Computed values

o-hafnia (Pca2<sub>1</sub>), F<sub>O</sub>-Y<sub>Hf</sub> pair / DFT (r2SCAN) / (0/+1) donor level above the valence band -0.14 eV
baddeleyite-type tantalum oxynitride, V<sub>Ta</sub> center / hybrid DFT (HSE06) (remark: further charges may be stable) / (+1/+3) transition level above the valence band 1.42 eV / (+1/+3) transition level below the conduction band 1.73 eV / (-5/+1) transition level above the valence band 2.07 eV / (-5/+1) transition level below the conduction band 1.08 eV